Computed values

formula	space group	measured	method	result
InCl$_3$	C2/m, No. 12	cohesive energy 2.92 eV per atom (heats of formation), density 3.46 g/cm³ (298 K)	r²SCAN+rVV10	energy above hull 0.0 meV/atom; cohesive energy 3.11 eV/atom; density 3.49 g/cm³
RuTlH$_2$Cl$_8$	P$\bar{1}$, No. 2	-	r²SCAN+rVV10	energy above hull 17 meV/atom; cohesive energy 2.82 eV/atom; density 3.60 g/cm³; formation energy with spin-orbit coupling -0.789 eV/atom
C22H15ClN2	P-1	-	r²SCAN+rVV10	energy above hull 237 meV/atom; cohesive energy 5.36 eV/atom; density 1.42 g/cm³
Fr2PtO2	I4/mmm	-	r²SCAN+rVV10	energy above hull 0.0 meV/atom; density 7.86 g/cm³; formation energy with spin-orbit coupling -1.127 eV/atom
Pb3Mg3(TeO6)(PO4)2	P321	density 5.763 g/cm³ (trigonal, X-ray density, X-ray diffraction)	r2SCAN	energy above hull 0.0 meV/atom; cohesive energy 4.91 eV/atom; density 5.74 g/cm³; formation energy with spin-orbit coupling -2.147 eV/atom
Sr2CmO4	Pbam	-	r2SCAN	energy above hull 0.0 meV/atom; cohesive energy 5.73 eV/atom; density 7.16 g/cm³; net moment 0.00 μB per formula unit; formation energy with spin-orbit coupling -3.081 eV/atom
TlGeCl3	P21/m	-	r²SCAN+rVV10	energy above hull 0.0 meV/atom; cohesive energy 3.17 eV/atom; density 4.56 g/cm³; formation energy with spin-orbit coupling -1.062 eV/atom
BeLi$_2$H$_4$	P2$_1$/c, No. 14	-	r2SCAN	energy above hull 0.0 meV/atom; cohesive energy 2.69 eV/atom; density 0.76 g/cm³